C₄CuGaN₄ (P-43m); DFT-LDA; effective mass of electrons: 2.44 m₀
Mn2Sb3O6Cl (P2/c); HSE06 hybrid DFT; calculated VBM–CBM gap: 3.25 eV
CaGe₂Zn₂ (I4/mmm); r2SCAN meta-GGA; average Bader volume of Ca: 14.6 Å^3; average Bader volume of Zn: 16.3 Å^3; average Bader volume of Ge: 24.4 Å^3
BaO₆SbScSr (Cm); M11; calculated Eg (direct): 11.36 eV